Calculated properties

Within DFT (r2SCAN), Zr3Au2Al7 (space group #166) is found to have a bare intraband plasma frequency ħω_p of 3.24 eV, a smallest principal Drude plasma energy ħω_p of 2.81 eV, an energy of the lowest plasmon mode of 16.13 eV, an absorptance averaged over the solar spectrum in the opaque limit of 41 %, a fraction of daylight transmitted by a 10-nm-thick film of 18 % and a spectral width of the indefinite-permittivity range of 0.00 eV.
Within r2SCAN shifted to the HSE06 gap, Fr2KScF6 (space group #225) is found to have a RI (long-wavelength limit) of 1.54, an ε_inf of 2.37, a n(589 nm) of 1.55, an Abbe number Vd of 81, a threshold energy for direct absorption of 1 per micrometer of 8.75 eV and a theoretical blueshift of the absorption onset from the bandgap of 0.12 eV.